formula  symmetry  system  functional  remark  result
Ir1 Ta2 V1  P4₂/mmc  -  r²SCAN  -  450 nm reflectance 63 %; 550 nm reflectance 65 %; 633 nm reflectance 64 %; 650 nm reflectance 64 %
Cu2 Fe1 Rh1  I4̄m2  -  r2SCAN + SOC  -  spin magnetisation 0.92 T
cubic lanthanum phosphide (100) contacted by fcc copper(111)  -  -  r2SCAN+rVV10 with HSE06 band edges  this method failed a lab check: a barrier's change between two metals on one substrate  n-type SBH -0.43 eV; p-type SBH 0.50 eV
Pnma SrZrO3(101) on P63/mmc Ru(10-10)  -  -  r2SCAN+rVV10  this method missed its lab check  bulk static ε_zz of the film material (z along the film normal) 32.9; ion-clamped dielectric constant of the film's bulk crystal perpendicular to the film plane 4.27
Sc2 Y3  C2/c  -  r²SCAN  -  average Y Bader charge 0.36 e
B6 Ba2 Mn1 O12  R3̄  -  r2SCAN+U  -  shear modulus μ 29.7 GPa; elastic modulus (E) 77.4 GPa; Poisson's ratio (μ) 0.30; volumetric mass density 3.94 g cm⁻³; bulk modulus 58.8 GPa; universal anisotropy index A^U 4.0
Ba2 Pt1  P4₂/mnm  -  r²SCAN  -  interband imaginary permittivity ε″ at 0.5 eV 13; interband imaginary permittivity ε″ at 0.75 eV 27; interband imaginary permittivity ε″ at 1 eV 23; interband imaginary permittivity ε″ at 1.25 eV 21; interband imaginary permittivity ε″ at 1.5 eV 16; interband imaginary permittivity ε″ at 2 eV 7.7
I-42d CuInTe2(110) on P3121 Te(10-10)  -  -  r2SCAN+rVV10  -  ideal work of separation 0.478 J m-2; smallest cross-interface atomic separation 2.63 angstrom; interface dipole (ID) 0.363 eV
Ni1 O6 Sb1 Sr2  I4/m  -  HSE  -  calculated bandgap energy 1.29 eV
Cl1 Hg1 Te1  P1̄  2D sheet, layer count 2  HSE06+D3  -  calculated minimum vertical band gap 1.751 eV
GaCr5S8  Cm  -  HSE  -  optical dielectric constant 8.86; refr. index 2.98; optical birefringence 0.280; electronic zero-frequency reflectivity R(0) 0.247; electronic polarizability 44.3 Å³ per formula unit
Nb6Ru5Pt  C2/m  -  r²SCAN  -  ρλ product along the least favorable axis 19.0 ×10⁻¹⁶ Ω m²
Ge1 Te6 Ti1  C2/m  -  r2SCAN+rVV10  -  upper limit of the phonon spectrum 294 1/cm; phonon band center 122 1/cm; Debye temperature from the first moment of the phonon density of states 233 K; widest phononic band gap 17 1/cm; phonon zero-point energy E_ZP 22.6 meV atom⁻¹; specific heat c_v at 298 K 0.217 J/(g K)
Cu2 Hg1 Se2 Sn1 Te2  C2  selenium monovacancy, Δμ at the growth limit of lowest defect ΔH_f  r2SCAN+rVV10 with HSE06 band edges  -  ΔE_f(q = 0) with the Fermi energy at the VBM 0.90 eV; ΔE_f(q = -2) with the Fermi energy at the VBM 2.19 eV
ZnBeSe2  Pna21  (010) surface, ending in Se over ZnBe, pattern: 2 of 2 that end so  r²SCAN  -  E_surf 0.43 J m-2
hexagonal scandium monotelluride (101̄0)/triclinic HZO(110) [baddeleyite (110)] junction  -  -  r2SCAN+rVV10  -  smallest cross-interface atomic separation 2.03 angstrom; interface dipole (ID) 1.32 eV